{"compound": "Sr2WN3", "space_group": "P-1", "method": "r2SCAN with spin–orbit coupling", "remark": "The undoped crystal's own electrons and holes change the coefficient by 10 μV/K or more up to 10¹⁹ per cm³ at 900 K, and the second set's often at heavier doping and lower temperature too. Those values, of which some even have their sign reversed, hang on the gap, and on giving electrons and holes the same relaxation time. r2SCAN usually makes a gap too narrow. HSE06 gives these bands a gap of 1.71 eV", "Seebeck coefficient at zero doping and T = 600 K [μV/K]": -837, "Seebeck coefficient at zero doping and T = 900 K [μV/K]": -615}
{"compound": "Ca₂MgTeO₆", "space_group": "#146", "method": "DFT-HSE06", "net spin moment [μ_B/atom]": 0.00}
{"compound": "MgB₂O₄", "space_group": "#15", "method": "DFT-r2SCAN", "first-order pressure coefficient of the electronic gap [meV/GPa]": 81.1, "theoretical band-gap deformation potential dE_g/d ln V [eV]": -12.8, "theoretical hydrostatic deformation potential of the lowest direct gap (dE/d ln V) [eV]": -12.8, "bulk modulus [GPa]": 157}
{"compound": "FeSe₂O₅", "space_group": "#15", "method": "DFT-HSE06", "theoretical band gap [eV]": 2.73}
{"compound": "MgV4AlC2", "space_group": "P-6m2", "method": "DFT-r2SCAN", "number of 3d electrons per vanadium atom in filled states": 3.9, "E_F-referenced center of mass of the occupied V 3d partial DOS [eV]": -2.40, "number of 3p electrons per aluminum atom in filled states": 2.3, "E_F-referenced center of mass of the occupied Al 3p partial DOS [eV]": -3.41, "number of 2p electrons per carbon atom in filled states": 3.3, "E_F-referenced center of mass of the occupied C 2p partial DOS [eV]": -4.59}
{"compound": "LaPt₄Cu", "space_group": "#187", "method": "DFT-r2SCAN", "interband imaginary permittivity ε″ at 0.5 eV": 71, "interband imaginary permittivity ε″ at 0.75 eV": 44, "interband imaginary permittivity ε″ at 1 eV": 36, "interband imaginary permittivity ε″ at 1.25 eV": 39, "interband imaginary permittivity ε″ at 1.5 eV": 33, "interband imaginary permittivity ε″ at 2 eV": 23}
{"compound": "W₃Si₅C₈", "space_group": "#8", "system": "neutral missing W atom (site 3 of 3), 32-atom cell", "method": "DFT-r2SCAN", "electronic DOS in a window of about ±0.4 eV centered on the Fermi energy [states/eV per atom]": 0.163}
{"compound": "Pt₇Sb₃", "space_group": "#139", "method": "DFT-r2SCAN", "mass density [g/cm^3]": 15.70, "formation energy with respect to competing phases [meV/atom]": 53, "cohesion energy [eV atom⁻¹]": 4.98, "total DOS at the Fermi energy [per eV per atom]": 0.30}